MPB, on r2SCAN with the gap of HSE06 gives Bi3SbO7 [P-1] a lower wavelength bound of a waveguide's anomalous-dispersion regime of 650 nm. MPB, on r2SCAN with the gap of HSE06 predicts that rhombohedral Sr3Y4O9 [R32] has a lower wavelength bound of a waveguide's anomalous-dispersion regime of 651 nm.